## TlMn₂Cl₅ (space group Cmcm)
r2SCAN+U+rVV10 results
abs(m_spin) on Mn (SOC): 4.45 μB

## gamma-Y2Si2O7 (space group P21/c), (011) surface, ending in YO over O
DFT-r2SCAN results
γ_surf: 1.30 J m-2

## CaUSi₄ (space group I4̄m2), 1 + 1 superlattice
DFT-PBEsol results
mass per unit volume: 5.893 g/cc
average nearest-neighbor distance: 2.539 Å
unit-cell parameter a: 3.922 Å
cell parameter along the c axis: 14.30 Å
average bond length from U to its 12 closest atoms: 3.027 Å
average bond length from Ca to its 12 closest atoms: 3.056 Å

## SrZrPt₂Zn₂ (space group P3̄m1)
DFT-r2SCAN results
ħω_p: 4.59 eV
rms band velocity at the Fermi level: 5.18 ×10⁵ m/s
ρλ: 13.4 ×10⁻¹⁶ Ω m²
ωp,min: 2.43 eV
ħω_p (max): 5.35 eV
ρ0λ along the best axis: 10.3 ×10⁻¹⁶ Ω m²

## Sc₅Te₃ (space group P6₃/mcm)
r2SCAN+rVV10 results
modulus of elasticity in shear: 32 GPa
Young's modulus of elasticity: 85 GPa

## Mg₅CuZn (space group P4/mmm)
DFT-r2SCAN results
ε1 at 633 nm: -21
optical dielectric constant (imaginary part, 633 nm): 26

## SrRhTeO₆ (space group P3̄1c)
DFT-r2SCAN results
net magnetic moment μ: 0.11 μB/atom

## SrMg3Ag2 (space group P6/mmm)
r2SCAN+rVV10 results
bulk modulus: 46 GPa

## Sc₆Ru₃Ir₂ (space group Immm)
AM05 results
remark: doubtful: it includes the strain energy of another functional's geometry
mixing enthalpy with respect to Immm Sc₆Ir₅ and Immm Sc₆Ru₅: 2.226 meV per atom

## AlP (110) (F4̄3m) covered by TaNi₂ (110) (I4/mmm)
r2SCAN+rVV10 results
minimum interfacial distance: 2.31 Å
interfacial dipole: 0.184 eV

## Hf₂FeCo₆ (space group C2/m), +1% biaxial strain in the (010) plane
DFT-PBEsol results
DOS near EF (about ±0.2 eV): 1.360 states/eV per atom
spin polarization near the Fermi level: -51.63 %
maximum local spin moment: 1.922 μB
strain energy: 2.426 meV per atom
avg. in-plane stress (+ = tension): 3.156 GPa

## CoSnGe (space group F4̄3m)
PBEsol+DMFT results
largest persistent d-electron local moment in the paramagnet: 0.094 μB
max. d-shell μ_inst: 1.331 μB
m*/m_band: 1.222